Computed values

K2CeAg2S4 [C2/m, #12]
functional: HSE06, with r2SCAN's spin-orbit correction
calculated photodiode Eg: 1.25 eV

ordered TlSe0.5S0.5 [Fmmm, #69]
functional: HSE06, with r2SCAN's spin-orbit correction
calculated photodiode Eg: 0.67 eV